Computed values

- K4HgAs2 [#166]: r2SCAN+rVV10 shifted to the HSE06 gap zero-frequency electronic refractive index 2.35, high-frequency dielectric constant ε∞ 5.54, n(589 nm) 2.95, optical anisotropy Δn in the long-wavelength limit 0.755, refractive-index anisotropy at 589 nm 1.384, photon energy hν at the 1 per micron onset of direct absorption 2.08 eV
- KNa2TiF6 [#1]: r2SCAN+U shifted to the HSE06 gap zero-frequency electronic refractive index 1.40, high-frequency dielectric constant ε∞ 1.96, n(589 nm) 1.41, optical anisotropy Δn in the long-wavelength limit 0.013, refractive-index anisotropy at 589 nm 0.014, reciprocal dispersive power 77
- CaYMo2O6 [Pm]: r2SCAN+U shifted to the HSE06 gap zero-frequency electronic refractive index 2.32, high-frequency dielectric constant ε∞ 5.38, n(589 nm) 2.22, optical anisotropy Δn in the long-wavelength limit 0.240, refractive-index anisotropy at 589 nm 0.679, photon energy hν at the 1 per micron onset of direct absorption 1.54 eV
- Na2MgCo3O8 [#12]: r2SCAN+U shifted to the HSE06 gap zero-frequency electronic refractive index 2.35, high-frequency dielectric constant ε∞ 5.50, n(589 nm) 2.56, optical anisotropy Δn in the long-wavelength limit 0.443, refractive-index anisotropy at 589 nm 0.567, reciprocal dispersive power 7.5
- K3MnIn3Br8 [#166]: r2SCAN+U+rVV10 shifted to the HSE06 gap zero-frequency electronic refractive index 1.89, high-frequency dielectric constant ε∞ 3.57, n(589 nm) 1.96, optical anisotropy Δn in the long-wavelength limit 0.046, refractive-index anisotropy at 589 nm 0.053, reciprocal dispersive power 16
- PaSe4Br6 [#2]: r2SCAN+rVV10 shifted to the HSE06 gap zero-frequency electronic refractive index 2.23, high-frequency dielectric constant ε∞ 4.97, n(589 nm) 2.32, optical anisotropy Δn in the long-wavelength limit 0.482
- Cs4PoS [#123]: r2SCAN shifted to the HSE06 gap + spin-orbit coupling zero-frequency electronic refractive index 1.97, high-frequency dielectric constant ε∞ 3.88, n(589 nm) 2.18, optical anisotropy Δn in the long-wavelength limit 0.029, refractive-index anisotropy at 589 nm 0.090, photon energy hν at the 1 per micron onset of direct absorption 2.24 eV
- KNa2AcBr6 [#146]: r2SCAN+rVV10 shifted to the HSE06 gap zero-frequency electronic refractive index 1.71, high-frequency dielectric constant ε∞ 2.94, n(589 nm) 1.75, optical anisotropy Δn in the long-wavelength limit 0.008, refractive-index anisotropy at 589 nm 0.008, reciprocal dispersive power 34
- K2SnBr4 [#18]: r2SCAN+rVV10 shifted to the HSE06 gap zero-frequency electronic refractive index 1.92, high-frequency dielectric constant ε∞ 3.69, n(589 nm) 2.00, optical anisotropy Δn in the long-wavelength limit 0.037, refractive-index anisotropy at 589 nm 0.044, reciprocal dispersive power 15
- BaTb2O4 [#62]: r2SCAN shifted to the HSE06 gap zero-frequency electronic refractive index 1.96, high-frequency dielectric constant ε∞ 3.84, n(589 nm) 1.99, optical anisotropy Δn in the long-wavelength limit 0.027, refractive-index anisotropy at 589 nm 0.029, reciprocal dispersive power 42